Computed values

formula, space group, theory, result
beta′-molybdic anhydride, -, r2SCAN, conventional cell volume 428.8 Å³; number of atoms in the cell 32
K4HfSe4, "P4_2/nmc, tetragonal", r²SCAN+rVV10, unit-cell volume (18 atoms) 612.2 Å³; volume per atom 34.01 Å³